The (0001) surface plane of rhombohedral MoTa4 (R-3m) (9.4-Å-thick slab) was studied in PBEsol+DMFT, where its Sommerfeld coefficient γ equals 15.490 mJ/(mol K²).
tetragonal Al2CuAgS4 (I-42m) was studied in DFT (r2SCAN), where its minimum optical phonon frequency ω_min at the Γ point (imaginary modes negative) equals 70.28 cm^-1, its direction-averaged CLTE at 300 K equals 6.575 ×10⁻⁶ K⁻¹, its Grüneisen parameter at 300 K equals 0.864, its heat capacity at constant pressure (300 K) equals 175.36 J/(mol K) and its S_298.15 equals 230.48 J/(mol K).
Within PBEsol+DMFT, orthorhombic PtMo3B4 (Pmmm) is found to have a Sommerfeld coefficient γ of 10.624 mJ/(mol K²).
Within DFT (r2SCAN), tetragonal BiSn4In15 (P4/mmm) is found to have a cohesive energy of 2.51 eV atom⁻¹, a DOS at E_F of 0.48 per eV per atom, a bare Sommerfeld coefficient of 22.8 mJ/(mol K²), a density of 7.42 g/cc and an E_form (SOC) of 0.057 eV atom⁻¹.
MoCo3 (Pmmn) was studied in PBEsol+DMFT, where its Sommerfeld coefficient γ equals 24.052 mJ/(mol K²).
Within PBEsol+DMFT, LaFeSi2 (Cmcm) is found to have a Sommerfeld coefficient γ of 6.660 mJ/(mol K²).
Within DFT (r2SCAN), cubic Mn3Ge (Pm-3n) is found to have a convex hull distance ΔE_hull of 74 meV per atom, a cohesive energy of 3.47 eV atom⁻¹, a DOS at E_F of 0.57 per eV per atom, a bare Sommerfeld coefficient of 5.40 mJ/(mol K²) and a density of 7.04 g/cc. As measured, Mn3Ge (phase not stated) has a Sommerfeld coefficient of 22.48 mJ/(mol K²) (single crystal, fit over 2-15 K, low-temperature specific heat).
SrYRh4 (F-43m) was studied in DFT (r2SCAN), where its convex hull distance ΔE_hull equals 12 meV per atom, its cohesive energy equals 5.13 eV atom⁻¹, its DOS at E_F equals 0.69 per eV per atom, its bare Sommerfeld coefficient equals 9.72 mJ/(mol K²) and its density equals 8.95 g/cc.
orthorhombic ZrInAgS4 (Imma) was studied in DFT (r2SCAN), where its heat capacity at 50 K and constant volume equals 53.9 J/(mol K), its heat capacity at 100 K and constant volume equals 102.9 J/(mol K), its heat capacity at 200 K and constant volume equals 147.7 J/(mol K), its heat capacity at 298 K and constant volume equals 161.0 J/(mol K), its heat capacity at 600 K and constant volume equals 170.8 J/(mol K) and its heat capacity at 1000 K and constant volume equals 173.6 J/(mol K).
Within r2SCAN+rVV10, amorphous Al79Si16Ti5 oxide (remark: a learned potential made the glass) is found to have a phonon contribution to the entropy at 300 K of 1.60 k_B per atom and a zero-point energy (ZPE) of 92.8 meV per atom.
Nd3BeCrS7 (P63) was studied in DFT (r2SCAN), where its heat capacity at 50 K and constant volume equals 62 J/(mol K), its heat capacity at 100 K and constant volume equals 149 J/(mol K), its heat capacity at 200 K and constant volume equals 236 J/(mol K), its heat capacity at 298 K and constant volume equals 266 J/(mol K), its heat capacity at 600 K and constant volume equals 290 J/(mol K) and its heat capacity at 1000 K and constant volume equals 296 J/(mol K).
Within PBEsol+DMFT, hexagonal GaPt2Ti (P63/mmc) is found to have a Sommerfeld coefficient γ of 5.564 mJ/(mol K²).
tetragonal Sr5Si3 (I4/mcm) was studied in DFT (r2SCAN), where its convex hull distance ΔE_hull equals 2 meV per atom, its cohesive energy equals 3.35 eV atom⁻¹, its DOS at E_F equals 0.30 per eV per atom, its bare Sommerfeld coefficient equals 5.60 mJ/(mol K²) and its density equals 3.36 g/cc.
Within DFT (r2SCAN), La3AgIn3Ge2 (P-62m) is found to have a convex hull distance ΔE_hull of 14 meV per atom, a cohesive energy of 4.00 eV atom⁻¹, a DOS at E_F of 0.56 per eV per atom, a bare Sommerfeld coefficient of 11.97 mJ/(mol K²) and a density of 7.31 g/cc.
Sr2MgCu3Ge4 (P-4m2) was studied in DFT (r2SCAN), where its convex hull distance ΔE_hull equals 60 meV per atom, its cohesive energy equals 3.63 eV atom⁻¹, its DOS at E_F equals 0.39 per eV per atom, its bare Sommerfeld coefficient equals 9.2 mJ/(mol K²) and its density equals 5.80 g/cc.
rhombohedral niobium trialuminide (NbAl3) (R-3m) was studied in DFT (PBEsol), where its direction-averaged CLTE at 300 K equals 12.39 ×10⁻⁶ K⁻¹, its Grüneisen parameter at 300 K equals 2.013, its heat capacity at constant pressure (300 K) equals 92.44 J/(mol K) and its S_298.15 equals 102.72 J/(mol K).
Within r2SCAN, harmonic, hexagonal Al3Zr5N (P63/mcm) is found to have a r2SCAN ratio of the top to the bottom of the first phonon gap (1 if gapless) of 1.1, an E_ZPE (r2SCAN) of 41.3 meV per atom and a vib. entropy (298 K, r2SCAN) of 252.9 J/(mol K).
monoclinic BiLa6As2P3 (C2/m) was studied in r2SCAN+rVV10, where its convex hull distance ΔE_hull equals 30 meV per atom, its cohesive energy equals 5.43 eV atom⁻¹, its DOS at E_F equals 0.05 per eV per atom, its bare Sommerfeld coefficient equals 1.6 mJ/(mol K²), its density equals 6.01 g/cc and its E_form (SOC) equals -1.712 eV atom⁻¹.
orthorhombic InAuPt (Pmc21) was studied in DFT (r2SCAN), where its convex hull distance ΔE_hull equals 62 meV per atom, its cohesive energy equals 4.19 eV atom⁻¹, its DOS at E_F equals 0.29 per eV per atom, its bare Sommerfeld coefficient equals 2.07 mJ/(mol K²), its density equals 13.41 g/cc and its E_form (SOC) equals -0.337 eV atom⁻¹.
hexagonal AgZr2Sc6 (P-62m) was studied in DFT (r2SCAN), where its convex hull distance ΔE_hull equals 26 meV per atom, its cohesive energy equals 4.31 eV atom⁻¹, its DOS at E_F equals 0.88 per eV per atom, its bare Sommerfeld coefficient equals 18.63 mJ/(mol K²) and its density equals 4.44 g/cc.
monoclinic Al3ZnY3 (C2/m) was studied in DFT (r2SCAN), where its convex hull distance ΔE_hull equals 6 meV per atom, its cohesive energy equals 4.01 eV atom⁻¹, its DOS at E_F equals 0.48 per eV per atom, its bare Sommerfeld coefficient equals 7.98 mJ/(mol K²) and its density equals 4.21 g/cc.
rhombohedral VNb3Ta2 (R-3m) was studied in PBEsol+DMFT, where its Sommerfeld coefficient γ equals 15.234 mJ/(mol K²).
tetragonal Ni2SmSi2 (I4/mmm) was studied in DFT (r2SCAN), where its convex hull distance ΔE_hull equals 0.0 meV per atom, its DOS at E_F equals 0.60 per eV per atom, its bare Sommerfeld coefficient equals 7.10 mJ/(mol K²) and its density equals 7.06 g/cc.
Within DFT (r2SCAN), hexagonal CoW4Ti9 (P63/mmc) is found to have a convex hull distance ΔE_hull of 70 meV per atom, a cohesive energy of 5.64 eV atom⁻¹, a DOS at E_F of 1.05 per eV per atom, a bare Sommerfeld coefficient of 34.7 mJ/(mol K²), a density of 8.62 g/cc and an E_form (SOC) of -0.014 eV atom⁻¹.